Calculated properties

CuNaSe₂ [P2₁/c, No. 14] / the study of doping limits (r2SCAN, against HSE06's band edges) / EF − EV at the p-type doping limit: -0.50 eV
HgLa₂O₆Pd [P2₁/c, No. 14] / the study of doping limits (r2SCAN, against HSE06's band edges) / EF − EV at the p-type doping limit: 1.11 eV